First-principles data

1. elpasolite cesium sodium scandium chloride: GGA-PBEsol ν (Hill average) 0.261, polycrystalline longitudinal sound velocity 3.501 km/s, transverse elastic wave velocity in the polycrystal 1.990 km/s, Debye temperature (elastic) 216.2 K
2. Na₂CoGeO₄ (space group Pmn2₁): r2SCAN+U bulk elastic modulus 80 GPa
3. AlF3 (space group Im-3), electrons: r2SCAN with spin–orbit coupling S (900 K, doping 1e+18 cm⁻³) -560 μV/K, S (900 K, doping 1e+19 cm⁻³) -363 μV/K, S (900 K, doping 1e+20 cm⁻³) -177 μV/K
4. CaIn₂P₂ (space group P6₃/mmc): r²SCAN vib. free energy (50 K) 33 meV/atom, vib. free energy (100 K) 29 meV/atom, vib. free energy (200 K) 11 meV/atom, vib. free energy (298 K) -19 meV/atom, vib. free energy (600 K) -150 meV/atom, vib. free energy (1000 K) -384 meV/atom
5. Li₂TiCl₆ (space group R3̄): HSE06+D3 calculated lowest direct band-gap energy E_dir 3.623 eV
6. Ir(001) on ZrO2(−111) (baddeleyite structure): r2SCAN+rVV10 with HSE06 band edges n-type SBH 2.20 eV
7. BaAgAuGeSe4 (space group C2): r2SCAN+rVV10 bulk elastic modulus 36 GPa
8. La₃BeSbS₇ (space group P6₃), calculated at 600 K: r²SCAN wavenumber below which modes carry 50% of the heat in a polycrystal with 100 nm grains 34 1/cm, wavenumber below which modes carry 90% of the heat in a polycrystal with 100 nm grains 103 1/cm
9. TlPaCl6 (space group R-3): r2SCAN+rVV10 Cl NQCC (absolute value) 8.21 MHz, highest-frequency Cl NQR line 4.23 MHz
10. ScHf₂Ni₄Si₄ (space group Immm): r²SCAN ρλ figure of merit along the worst transport axis 30.4 ×10⁻¹⁶ Ω m²
11. In₂Sn₂Bi (space group Cmcm): r²SCAN elastic shear modulus 9 GPa, tensile modulus 24 GPa
12. SrNiMnGe2 (space group I-4m2): MACE-MPA-0 (machine-learned potential) stiffness matrix element C44 50.35 GPa, ν (Hill average) 0.256, polycrystalline longitudinal sound velocity 4.421 km/s, transverse elastic wave velocity in the polycrystal 2.532 km/s, Debye temperature (elastic) 315.5 K
13. TlMnAuS₂ (space group Cmme): r2SCAN shifted to the HSE06 gap refractive index n (λ → ∞) 2.90, ε_inf 8.40, refractive index at a wavelength of 589 nm 3.42, Δn (long-wavelength limit) 0.200, birefringence at a wavelength of 589 nm 0.310, direct absorption onset at α = 1 μm⁻¹ 1.59 eV
14. MgFe(SeO4)2 (space group I-4m2): r2SCAN+U electron density-of-states effective mass 0.45 m₀, 300 K effective density of conduction-band states NC 7.5e+18 cm⁻³, energy difference from the first conduction band to the next with the same spin 1.23 eV, effective mass of a hole (m*h) 37 m₀, effective hole mass for density of states calculations 21 m₀, effective DOS Nv (T = 300 K) 2.4e+21 cm⁻³
15. C₂₀H₂₂N₄O₆ (space group P1̄): r2SCAN+rVV10 shifted to the HSE06 gap 589 nm refractive index for polarization 44° off the c-axis 1.68, refractive index at 589 nm for light polarized at 47° to a 1.88, 589 nm refractive index for polarization 47° off the c-axis 2.16
16. Sc4CN (space group P2/m), (101) surface, ending in Sc over C and, on the other side, ending in Sc over N: r²SCAN averaged surface energy E_surf 1.31 J/m2, directionally averaged mean tensile surface stress f 1.4 N/m
17. SiC(100) [F4̄3m]/cubic TiPtGe(100), coincidence cell 3: r2SCAN+rVV10 with HSE06 band edges VBO (SiC − TiPtGe) -1.07 eV, CBO (SiC − TiPtGe) -0.350 eV
18. BaSrAl₂Ga₂O₈ (space group P3̄), +1% (0001) biaxial strain: DD-RSH-CAM calculated lowest direct band-gap energy E_dir 7.400 eV
19. Cu₂Ag₅ (space group I4/mmm): r²SCAN ε1 at 633 nm -15, imaginary part of the dielectric function at 633 nm 1.8
20. Mn3Fe13 (space group Amm2): r²SCAN smallest iron–iron separation d_min 2.41 angstrom, smallest manganese–manganese separation d_min 2.49 angstrom
21. Ba₂YGaS₅ (space group Cmc2₁): r2SCAN+rVV10 elastic stiffness constant C11 104 GPa, elastic stiffness constant C12 29.3 GPa, elastic stiffness constant C13 33.8 GPa, elastic stiffness constant C22 62.2 GPa, elastic stiffness constant C23 37.2 GPa, elastic stiffness constant C33 64.8 GPa
22. TaNb₆Mo₂ (space group C2/m): r²SCAN (remark: metallic, and in good metals electrons carry most of the heat) B/G 4.68, longitudinal speed of sound 5.05 km/s, transverse elastic wave velocity vt 2.06 km/s, average elastic wave velocity vm 2.33 km/s, Debye temperature 268 K, minimum lattice thermal conductivity κ_min 0.76 W/m·K
23. Sr₂MgTeO₆ (space group C2/m), Sr monovacancy, in the growth environment that most promotes this defect: r2SCAN with HSE06 band edges defect formation energy at mid-gap 1.31 eV
24. La₄MnOS₆ (space group P6₃mc): r²SCAN dE_g/dP -40.1 meV/GPa, calculated slope of Eg versus the natural logarithm of volume 2.94 eV, calculated direct-gap volume deformation potential aV 2.87 eV, logarithmic volume derivative of the magnetic moment 0.15, bulk modulus under hydrostatic loading 73.4 GPa
25. NdRh2Ge2 (space group I4/mmm): r²SCAN optical reflectivity R at 450 nm 42 %, optical reflectivity R at 550 nm 44 %, optical reflectivity R at 633 nm 51 %, optical reflectivity R at 650 nm 52 %
26. Ti₂ZnSn (space group I4̄m2): r²SCAN mass per unit volume 6.678 g cm⁻³, mean distance to the closest neighbouring atom 2.784 angstrom, lattice constant a 3.937 angstrom, cell length c 8.977 angstrom, average distance from the Zn site to its 12 nearest neighbors 2.918 angstrom
27. TiNbMoAl (space group P4mm): GGA-PBEsol lowest ω_opt(Γ) (< 0 if imaginary) 156.4 1/cm, 300 K lattice-scattering resistivity in the basal plane 21.28 μΩ·cm, phonon-limited resistivity along the c axis at 300 K 29.27 μΩ·cm, EPC constant λ 0.201, electron mean free path at 300 K 10.45 nm
28. cubic CaO(100)/cubic BaZrO₃(100): r2SCAN+rVV10 with HSE06 band edges VBO (CaO − BaZrO₃) 0.391 eV, CBO (CaO − BaZrO₃) 1.02 eV
29. Cu₂NiMn₃O₈ (space group R3̄m), calculated at 300 K: r2SCAN+U cubic-to-harmonic force ratio in percent at classical thermal displacements 17, four-phonon scattering as a percentage of all scattering of heat-carrying phonons 5, 100 × κC/(κP + κC) 9
30. Fe₂AlB₂ (space group I4₁/amd), elements: metals: r²SCAN energy cost of the most favourable interchange of two atoms of different species 1.93 eV
31. Ti₇P₄ (space group C2/m): r²SCAN per-atom electron population of the occupied Ti(3d) states 3.0, DOS-weighted average of E − EF over occupied Ti 3d states -1.78 eV, per-atom electron population of the occupied P(3p) states 3.9, DOS-weighted average of E − EF over occupied P 3p states -4.12 eV
32. Ta4CoP (space group P4/mcc): r²SCAN interband imaginary permittivity ε″ at 0.5 eV 74, interband imaginary permittivity ε″ at 0.75 eV 47, interband imaginary permittivity ε″ at 1 eV 38, interband imaginary permittivity ε″ at 1.25 eV 33, interband imaginary permittivity ε″ at 1.5 eV 31, interband imaginary permittivity ε″ at 2 eV 29